Computed values

With DFT-r2SCAN, we obtain for the (10-11) surface of Rh5B4 (P63/mmc) (ending in Rh over Rh (out of RhB), B, B, B (out of RhB), Rh, B and Rh) a WF of 4.64 eV.
Calculations on the (103) surface of Pd2Ag (I4/mmm) with DFT-r2SCAN yield a WF of 5.01 eV.
Calculations on the (100) facet of LaCoAl4 (Pmma) (terminated by a half layer of Al over LaCoAl) with DFT-r2SCAN yield a WF of 3.87 eV.
Calculations on the (100) facet of Y2NiIr4Si3 (P-4m2) (terminated by YNiIr2Si over YIr2Si2) with DFT-r2SCAN yield a WF of 4.20 eV.
With DFT-r2SCAN, we obtain for the (100) surface of Sc8Te3 (C2/m) (ending in ScTe2 over Te) a WF of 3.67 eV.
Calculations on the (102) facet of BaIrGa6 (P4/mmm) with DFT-r2SCAN yield a WF of 3.92 eV.
With DFT-r2SCAN, we obtain for the (213) surface of AcNiRu (Imma) a WF of 2.95 eV.
Calculations on the (010) facet of BaSbAs (P2_1/m) (4.3 Å film) with HISS yield a WF of 4.03 eV.
With DFT-r2SCAN, we obtain for the (010) facet of DyPdGa2 (Cmcm) (terminated by Dy over 2 Ga) a WF of 3.47 eV.
Calculations on the (103) facet of ZrPd2 (I4/mmm) with DFT-r2SCAN yield a WF of 4.05 eV.
With rev-vdW-DF2, we obtain for a sheet of TiBi (P4/nmm) (1 layer) (remark: doubtful) a WF of 4.50 eV.
Calculations on the (110) facet of Ca6Ag16N (Im-3m) (terminated by 2 Ca over Ag) with DFT-r2SCAN yield a WF of 3.17 eV.
With r2SCAN+SOC, we obtain for the (100) facet of CuIn5 (I4/mcm) (3.5 Å film) a WF of 4.07 eV.
Calculations on the (111) facet of Mg5In3 (Fmmm) (terminated by In over Mg) with DFT-r2SCAN yield a WF of 3.99 eV.
Calculations on the (100) facet of LiSc4Ge4 (Pnma) with DFT-r2SCAN yield a WF of 3.94 eV.
Calculations on the (103) facet of Ag4Cu3F10 (I4/mmm) (terminated by Ag over F) with DFT-r2SCAN yield a WF of 5.45 eV.
With DFT-r2SCAN, we obtain for the (100) facet of tetragonal TiIr (terminated by Ti over Ir) a WF of 3.80 eV.
With DFT-HSE06, we obtain for the (11-20) facet of MgYPt2Si2 (P-3m1) (8.4 Å film) a WF of 4.35 eV.
Calculations on the (100) surface of RbCuF3 (I4/mcm) (8.8 Å film) with DFT-r2SCAN yield a WF of 6.04 eV.
With PBEsol+U+SOC, we obtain for a thin film exposing the (10-10) face of GdPdSb (about 8 Å thick, with Pt for the outermost Pd) a WF of 4.28 eV.
With DFT-r2SCAN, we obtain for the (10-11) facet of ScPo (scandium polonide) (P6_3/mmc) a WF of 2.83 eV.
With DFT-r2SCAN, we obtain for a (10-10) film of Ti3Pd3Ge2Si (about 11 Å thick (on the ordered crystal's own axes), with Ta for the outermost Ge) a WF of 3.97 eV.
Calculations on the (110) facet of LaPd4Sb (Cmmm) (terminated by LaPd over Pd) with DFT-r2SCAN yield a WF of 3.22 eV.
Calculations on the (101) facet of Er5Au2Bi (I4/mcm) (terminated by a half layer of Er over Au) with DFT-r2SCAN yield a WF of 3.15 eV.
Calculations on the (100) facet of LuCr4Al8 (I4/mmm) (terminated by LuAl4 over Al) with DFT-r2SCAN yield a WF of 4.37 eV.
With DFT-r2SCAN, we obtain for the (100) facet of Y3Zn9Al2 (Immm) (terminated by Y3Zn9Al2 over Y3Zn9Al2) a WF of 4.14 eV.
Calculations on the (10-12) facet of NiAs-type chromium(II) telluride (P6_3/mmc) (terminated by Te over 2 Cr) with DFT-r2SCAN yield a WF of 4.27 eV.
With DFT-r2SCAN, we obtain for the (010) surface of MnFeAl4 (Cmmm) a WF of 3.19 eV.
With DFT-r2SCAN, we obtain for the (111) facet of CsCrN2 (Fd-3m) a WF of 1.86 eV.
Calculations on the (0001) facet of V5Ge3 (P6_3/mcm) (terminated by a half layer of V over V3Ge3) with DFT-r2SCAN yield a WF of 3.67 eV.
With DFT-HSE06, we obtain for the (010) facet of K2N2Cl (C2/m) (10.5 Å film) a WF of 1.43 eV.
With DFT-r2SCAN, we obtain for the (001) facet of ZrTa2N (P4/nmm) (terminated by ZrN over Ta) a WF of 2.89 eV.